Computed values

[r2SCAN meta-GGA] ordered In0.75Ga0.25N (Cm): crystal density = 6.718 g/cm3, average nearest-neighbor distance = 2.055 Å, lattice parameter a = 12.70 Å, b-axis lattice constant = 3.454 Å, c-axis length = 5.999 Å, angle β between the conventional lattice vectors a and c = 117.9 °
[r2SCAN+U] IrMoO4 (Cmmm): crystal density = 8.81 g/cm3, energy above the convex hull of competing phases = 10 meV per atom, electronic DOS g(E_F) = 0.15 per eV per atom
[a learned potential] a-Si–Y–Sr–O–N (20 at.% Si, 9.6 at.% Y, 8.8 at.% Sr, 58.5 at.% O and 3.1 at.% N): density (d) = 3.668 g/cm3, atomic density (N) = 69.772 atoms/nm³, average coordination number of the cations = 5.332
[r2SCAN+rVV10] a-GeSeS (atomic ratio Ge:Se:S = 25:8:67) (remark: a learned potential made the glass): volumetric mass density = 2.67 g/cm3